Calculated properties

At the DFT-PBEsol level, PbO2 (Pnma) shows a unit cell volume of 160.8 Å³ and a number of formula units Z of 4.
At the DFT (r2SCAN) level, In1 Y1 Zn1 (P6̄m2) shows a volume of the conventional unit cell of 67.83 Å³ and a number of atoms in the cell of 3.
At the PET-OMat-S (machine-learned potential) level, Ru7 Ti1 (Fm3̄m) shows a unit-cell volume of 448.6 Å³ and a number of atoms in the cell of 32.
At the MACE-MPA-0 (machine-learned potential) level, argutite (GeO₂) shows a unit-cell volume of 58.37 Å³, a number of formula units Z of 2 and a volume per atom of 9.728 Å³.
According to r²SCAN+rVV10, Rb2Pt2CrS4 (Fmmm) has a unit cell volume (36 atoms) of 888.5 Å³ and a volume per atom of 24.68 Å³.
According to r²SCAN+U, Ba4Nb3VO12 (Im-3m) has a unit-cell volume (40 atoms) of 546.8 Å³.
According to r²SCAN+D4, WAsOF7 (P1) has a unit cell volume of 149.0 Å³ and a number of formula units Z of 1.
At the DFT-PBEsol level, Al3 Cu1 Ni1 Rh1 (P4mm) shows a conventional cell volume (Z = 1) of 75.63 Å³ and a volume per atom of 12.61 Å³.